Calculated properties

Task: estimate the r²SCAN result for Be2Ge2AsP3 (C2, No. 5) (remark: signs depend on the cell's orientation).
Answer: bare electronic contribution to r12 -1.14 pm/V, bare electronic contribution to r61 -1.16 pm/V, bare electronic contribution to r41 0.91 pm/V, bare electronic contribution to r43 0.91 pm/V, bare electronic contribution to r52 0.92 pm/V and bare electronic contribution to r32 0.93 pm/V

Q: What does r2SCAN and r2SCAN+rVV10 give for Ba2MgSbAs (Cmc2_1, No. 36) (remark: signs depend on the cell's orientation)?
A: The bare electronic contribution to r23 is 1.02 pm/V, the bare electronic contribution to r42 is 0.99 pm/V, the bare electronic contribution to r33 is -0.50 pm/V, the bare electronic contribution to r13 is -0.07 pm/V and the bare electronic contribution to r51 is -0.07 pm/V.

Task: estimate the r²SCAN result for half-Heusler HfCoBi (F-43m) (remark: signs depend on the cell's orientation).
Answer: bare electronic contribution to r41 1.64 pm/V

Task: estimate the r²SCAN result for SrMgF4 (Cmc21) (remark: signs depend on the cell's orientation).
Answer: bare electronic contribution to r42 -0.01 pm/V, bare electronic contribution to r13 0.02 pm/V, bare electronic contribution to r33 -0.05 pm/V, bare electronic contribution to r51 0.02 pm/V and bare electronic contribution to r23 -0.01 pm/V

Q: What does r²SCAN give for LuInO3 (P6_3cm, No. 185) (remark: signs depend on the cell's orientation)?
A: The bare electronic contribution to r33 is -0.12 pm/V, the bare electronic contribution to r51 is 0.17 pm/V and the bare electronic contribution to r13 is 0.17 pm/V.

Q: What does r²SCAN give for Ba3Pb2(BO3)3Cl (C2221) (remark: signs depend on the cell's orientation)?
A: The bare electronic contribution to r52 is -0.30 pm/V, the bare electronic contribution to r41 is -0.30 pm/V and the bare electronic contribution to r63 is -0.30 pm/V.

Task: estimate the r²SCAN result for Ba2Zn2O2TeSe (P3m1, No. 156) (remark: signs depend on the cell's orientation).
Answer: bare electronic contribution to r33 -1.16 pm/V, bare electronic contribution to r51 0.07 pm/V, bare electronic contribution to r13 0.05 pm/V and bare electronic contribution to r22 -0.17 pm/V

Task: estimate the r²SCAN result for half-Heusler TiCoAs (remark: signs depend on the cell's orientation).
Answer: bare electronic contribution to r41 -0.10 pm/V

Q: What does r²SCAN give for 27H-SiC (P3m1, No. 156) (remark: signs depend on the cell's orientation)?
A: The bare electronic contribution to r51 is 0.52 pm/V, the bare electronic contribution to r13 is 0.54 pm/V, the bare electronic contribution to r33 is -0.89 pm/V and the bare electronic contribution to r22 is 0.08 pm/V.

Task: estimate the r²SCAN result for SrCu2GeSe4 (Ama2, No. 40) (remark: signs depend on the cell's orientation).
Answer: bare electronic contribution to r33 -3.01 pm/V, bare electronic contribution to r51 0.85 pm/V, bare electronic contribution to r13 0.89 pm/V, bare electronic contribution to r42 -1.26 pm/V and bare electronic contribution to r23 -1.56 pm/V

Task: estimate the r2SCAN and r2SCAN+rVV10 result for CdS (P6_3mc, No. 186) (remark: signs depend on the cell's orientation).
Answer: bare electronic contribution to r33 -1.95 pm/V, bare electronic contribution to r13 1.04 pm/V and bare electronic contribution to r51 1.04 pm/V

Task: estimate the r²SCAN result for MgBeO2 (Pna2_1, No. 33) (remark: signs depend on the cell's orientation).
Answer: bare electronic contribution to r33 0.46 pm/V, bare electronic contribution to r51 -0.22 pm/V, bare electronic contribution to r13 -0.22 pm/V, bare electronic contribution to r23 -0.07 pm/V and bare electronic contribution to r42 -0.07 pm/V

Task: estimate the r²SCAN result for Na2Ga2GeS6 (Fdd2, No. 43) (remark: signs depend on the cell's orientation).
Answer: bare electronic contribution to r51 -1.11 pm/V, bare electronic contribution to r13 -1.01 pm/V, bare electronic contribution to r23 0.65 pm/V, bare electronic contribution to r42 0.73 pm/V and bare electronic contribution to r33 -0.46 pm/V

Q: What does r²SCAN give for MoN2 (P-6m2) (remark: signs depend on the cell's orientation)?
A: The bare electronic contribution to r22 is 0.60 pm/V.